Computed values

formula, symmetry, theory, result
Ba3MoN4, Pbca, DFT-r2SCAN, hole mass parallel to the c-axis 6.7 m₀; effective hole mass parallel to a 12 m₀; hole effective mass along b 15 m₀
SrHfS3, P21/m, DFT-r2SCAN, hole mass parallel to the c-axis 0.65 m₀; hole effective mass along b 0.99 m₀; mh* normal to the bc plane 2.7 m₀
NaCrSnSe4, Pm, r2SCAN+rVV10, hole effective mass along b 0.32 m₀; hole effective mass at 2° from the a axis 2.7 m₀; hole effective mass at 2° from the normal to the ab plane 14 m₀
Na2BaPa2O7, I4/mmm, DFT-r2SCAN, in-plane (ab) hole effective mass 1.1 m₀; hole mass parallel to the c-axis 8.8 m₀
C14H9Cl3N2, P-1, r2SCAN+rVV10, hole effective mass along b 2.8 m₀; hole effective mass at 16° from the normal to the ab plane 22 m₀
Na3Li2AtO6, C2/m, DFT-r2SCAN, effective hole mass parallel to a 3.1 m₀; hole effective mass along b 3.7 m₀
CsPr2Ag3Te5, Cmcm, r2SCAN+rVV10, effective hole mass parallel to a 0.19 m₀; hole mass parallel to the c-axis 0.64 m₀; hole effective mass along b 1.3 m₀
Tl2TiS4, Pbca, r2SCAN+rVV10, effective hole mass parallel to a 0.45 m₀; hole mass parallel to the c-axis 3.9 m₀; hole effective mass along b 14 m₀
PbBAsO5, P31, DFT-r2SCAN, in-plane (ab) hole effective mass 5.4 m₀; hole mass parallel to the c-axis 1.5 m₀
C6H8Cl2O4Pb2, P21/c, r2SCAN+rVV10, effective mass of holes at 2° to the c-axis 0.68 m₀; hole effective mass along b 4.0 m₀; hole eff. mass (2° from bc-plane normal) 9.6 m₀
SrAl2O4, Pnma, DFT-r2SCAN, effective hole mass parallel to a 0.94 m₀; hole mass parallel to the c-axis 3.3 m₀; hole effective mass along b 3.7 m₀
chalcocyanite (CuSO4), -, DFT-r2SCAN, hole mass parallel to the c-axis 2.6 m₀; hole effective mass along b 9.1 m₀; effective hole mass parallel to a 18 m₀